Calculated properties

scheelite-type BaWO4 (I41/a), N on O's site by r2SCAN with HSE06 band edges → trap level Et − Ev (2+/3+) 0.86 eV, trap depth Ec − Et (2+/3+) 5.45 eV, acceptor ionization energy (-/0) 2.69 eV, trap depth Ec − Et (-/0) 3.62 eV